According to DFT-PBE, tetragonal MnFeCo₆ [P4/mmm] (remark: doubtful) has a net moment of 14.07 μB per formula unit.
According to DFT-r2SCAN, orthorhombic CaMnB₄ [Pbam] has a net moment of 0.00 μB per formula unit.
According to DFT-r2SCAN, LiHf2AsSe3 [P-1] has a magnetic moment of 0.00 μB per formula unit.
According to DFT-HSE06, K3Mn2O8 [R3m] (remark: the magnetic order is undecided) has a total spin moment per formula unit of 1.00 μB.